First-principles data

Within r²SCAN, filled skutterudite ThRu4P12 (temperature: 600 K) is found to have a wavenumber below which modes carry 50% of the heat in a polycrystal with 100 nm grains of 147 cm⁻¹ and a wavenumber below which modes carry 90% of the heat in a polycrystal with 100 nm grains of 267 cm⁻¹.

Within r2SCAN+rVV10, BiSbSe3 in Pnma, orthorhombic (temperature: 300 K) is found to have a wavenumber below which modes carry 50% of the heat in a polycrystal with 100 nm grains of 27 cm⁻¹ and a wavenumber below which modes carry 90% of the heat in a polycrystal with 100 nm grains of 99 cm⁻¹.

Within r²SCAN, phe-beryllium phosphorus nitride (temperature: 600 K) is found to have a wavenumber below which modes carry 50% of the heat in a polycrystal with 100 nm grains of 177 cm⁻¹ and a wavenumber below which modes carry 90% of the heat in a polycrystal with 100 nm grains of 433 cm⁻¹.

BaAs2O6 in P-31m, trigonal (temperature: 300 K) was studied in r²SCAN, where its wavenumber below which modes carry 50% of the heat in a polycrystal with 100 nm grains equals 120 cm⁻¹ and its wavenumber below which modes carry 90% of the heat in a polycrystal with 100 nm grains equals 362 cm⁻¹.